| formula | symmetry | case | functional | remark | result | experiment |
|---|---|---|---|---|---|---|
| BaMg9Al3 | C2/m | - | DFT-r2SCAN | - | energy above the hull (EAH) 15 meV per atom; cohesive energy (E_coh) 2.25 eV/atom; N(EF) 0.33 per eV per atom; bare electronic specific heat coefficient γ 10.1 mJ/(mol K²); crystal density 2.42 g/cm^3 | - |
| orthorhombic TiY₂O₅ | Pnma, No. 62 | - | DFT-r2SCAN | - | V(300 K) 13.53 Å^3/atom; ρ(300 K) 4.69 g/cm^3; static bulk modulus B0 147 GPa; inverse compressibility at 0 K 143 GPa; inverse compressibility at 300 K 141 GPa; constant-pressure heat capacity at 300 K 155.2 J/(mol K) | - |
| cubic Zr₃LuN₄ | Pm3̄m, No. 221 | - | DFT-PBEsol | - | lowest optical-branch frequency at the BZ center (negative for an imaginary mode) 171.1 cm-1; mean coefficient of linear thermal expansion at T = 300 K 6.396 ppm/°C; Grüneisen γ(300 K) 1.749; heat capacity at 300 K under constant pressure 161.04 J/(mol K); S at 298.15 K 154.96 J/(mol K) | - |
| Y2PdZn3Al4 | P-4m2 | - | DFT-r2SCAN | - | energy above the hull (EAH) 48 meV per atom; cohesive energy (E_coh) 3.66 eV/atom; N(EF) 0.39 per eV per atom; bare electronic specific heat coefficient γ 9.1 mJ/(mol K²); crystal density 5.35 g/cm^3 | - |
| hexagonal FeTiAs | P6̄2m, No. 189 | - | PBEsol+DMFT | - | Sommerfeld parameter γ 13.659 mJ/(mol K²) | - |
| orthorhombic NiFe₂ | Immm, No. 71 | biaxially strained by +2% in the (010) plane | PBEsol+DMFT | - | Sommerfeld parameter γ 43.41 mJ/(mol K²) | - |
| monoclinic Pt₅Ni₅V₂ | C2/m, No. 12 | - | DFT-r2SCAN | - | energy above the hull (EAH) 51 meV per atom; cohesive energy (E_coh) 5.40 eV/atom; N(EF) 0.90 per eV per atom; bare electronic specific heat coefficient γ 25.6 mJ/(mol K²); crystal density 14.64 g/cm^3; formation energy per atom including spin-orbit coupling -0.308 eV/atom | - |
| AgIn₂ alloyed with Ga at 5 of 16 In positions | - | - | DFT-r2SCAN | - | (V_compound − V_elements)/V_elements -3.43 %; enthalpy of formation 0.0127 eV/atom; formation energy relative to competing phases 0.050 eV/atom | - |
| Ni2AlP | P21/c | - | DFT-r2SCAN | - | energy above the hull (EAH) 48 meV per atom; cohesive energy (E_coh) 4.63 eV/atom; N(EF) 0.28 per eV per atom; bare electronic specific heat coefficient γ 2.68 mJ/(mol K²); crystal density 5.97 g/cm^3 | - |
| TaV2Ga | P4/mmm | - | PBEsol+DMFT | - | Sommerfeld parameter γ 7.736 mJ/(mol K²) | - |
| monoclinic BeHgCu₂O₅ | P2, No. 3 | - | PET-OMat, harmonic, at constant volume, on a structure that the potential relaxed and DFT didn't | - | constant-volume heat capacity CV at 298 K (MLIP, harmonic approximation) 168.3 J/(mol K) | - |
| tetragonal Au₄Nb | I4/m, No. 87 | uniaxial strain ∥ [001]: -2.4% | PBEsol+DMFT | - | Sommerfeld parameter γ 17.095 mJ/(mol K²) | - |
| γ-TeO₂ | - | - | DFT-r2SCAN | - | ρ(300 K) 5.47 g/cm^3; static bulk modulus B0 28 GPa; inverse compressibility at 0 K 26 GPa; inverse compressibility at 300 K 24 GPa; constant-pressure heat capacity at 300 K 59.4 J/(mol K); mass-specific heat capacity at 300 K 0.372 J/g·K | TeO2 (P41212): heat capacity 15.89 cal/(mol K) (298 K); TeO2 (paratellurite, P41212): density 6 g/cm³ (293 K), bulk modulus 45 GPa (298 K, adiabatic) |
| tetragonal Pt₄Pd₃Cr | I4/mmm, No. 139 | - | DFT-r2SCAN | - | energy above the hull (EAH) 7 meV per atom; cohesive energy (E_coh) 4.99 eV/atom; N(EF) 1.27 per eV per atom; bare electronic specific heat coefficient γ 24.00 mJ/(mol K²); crystal density 16.05 g/cm^3; formation energy per atom including spin-orbit coupling -0.174 eV/atom | - |
| tetragonal Sn₃InAg₄Sr₂ | P4̄m2, No. 115 | - | DFT-r2SCAN | - | energy above the hull (EAH) 17 meV per atom; cohesive energy (E_coh) 3.09 eV/atom; N(EF) 0.42 per eV per atom; bare electronic specific heat coefficient γ 9.8 mJ/(mol K²); crystal density 7.06 g/cm^3; formation energy per atom including spin-orbit coupling -0.371 eV/atom | - |
| hexagonal Cu₆Ca₂Sr | P6/mmm, No. 191 | - | DFT-r2SCAN | - | energy above the hull (EAH) 56 meV per atom; cohesive energy (E_coh) 3.31 eV/atom; N(EF) 0.39 per eV per atom; bare electronic specific heat coefficient γ 8.19 mJ/(mol K²); crystal density 5.01 g/cm^3 | - |
| a-FeYSiB (atomic ratio Fe:Y:Si:B = 55:20:12:13) | - | - | DFT-r2SCAN | a learned potential made the glass | lattice vibrational entropy at 300 K 3.42 k_B per atom; phonon zero-point energy 42.8 meV per atom | - |
| BaSrPd2As2 | P-3m1 | - | r²SCAN+rVV10 | - | energy above the hull (EAH) 4 meV per atom; cohesive energy (E_coh) 4.27 eV/atom; N(EF) 0.65 per eV per atom; bare electronic specific heat coefficient γ 9.18 mJ/(mol K²); crystal density 6.62 g/cm^3 | - |
| orthorhombic Zn₇Cu₂Ni₂ | Imm2, No. 44 | - | DFT-r2SCAN | - | energy above the hull (EAH) 60 meV per atom; cohesive energy (E_coh) 2.61 eV/atom; N(EF) 0.30 per eV per atom; bare electronic specific heat coefficient γ 7.7 mJ/(mol K²); crystal density 8.26 g/cm^3 | - |
| orthorhombic Au₆MgY₅ | Immm, No. 71 | - | DFT-r2SCAN | - | energy above the hull (EAH) 45 meV per atom; cohesive energy (E_coh) 4.44 eV/atom; N(EF) 0.55 per eV per atom; bare electronic specific heat coefficient γ 15.6 mJ/(mol K²); crystal density 10.23 g/cm^3; formation energy per atom including spin-orbit coupling -0.890 eV/atom | - |
| VO(PO4) | P4/n | - | r²SCAN+rVV10 | - | molar heat capacity at constant volume at 50 K 11.9 J/(mol K); molar heat capacity at constant volume at 100 K 39.2 J/(mol K); molar heat capacity at constant volume at 200 K 84.7 J/(mol K); molar heat capacity at constant volume at 298 K 111.3 J/(mol K); molar heat capacity at constant volume at 600 K 149.8 J/(mol K); molar heat capacity at constant volume at 1000 K 164.5 J/(mol K) | - |
| orthorhombic Sn₂ZrO₆ | Cmmm, No. 65 | - | r²SCAN, harmonic | - | ratio of the frequencies just above and just below the lowest phonon gap in r2SCAN (1 for a gapless spectrum) 1; r2SCAN ZPE 69.3 meV per atom; r2SCAN vibrational entropy at 298 K 162.0 J/(mol K) | - |
| orthorhombic PtTa₃N | Cmcm, No. 63 | - | DFT-r2SCAN | - | energy above the hull (EAH) 57 meV per atom; cohesive energy (E_coh) 7.71 eV/atom; N(EF) 0.55 per eV per atom; bare electronic specific heat coefficient γ 6.45 mJ/(mol K²); crystal density 16.98 g/cm^3; formation energy per atom including spin-orbit coupling -0.848 eV/atom | - |
| CaNiO3 | I4/mcm | (100) surface, 10.1 Å film | PBEsol+DMFT | - | Sommerfeld parameter γ 2.215 mJ/(mol K²) | - |